Simulation summary

at 0 K, the Pockels tensor predicts that Rb2SnO3 [Cmcm] has a largest clamped Pockels coefficient r of 0.00 pm/V, a clamped n³r over the permittivity along the field in the best direction of 0.00 pm/V and a largest clamped n³r of 0.00 pm/V.
at 0 K, r2SCAN gives La3AgSiS7 [P63] a largest clamped Pockels coefficient r of 0.82 pm/V, a largest clamped n³r over the permittivity along the field of 0.86 pm/V and a clamped n³r in the best direction of 13.4 pm/V.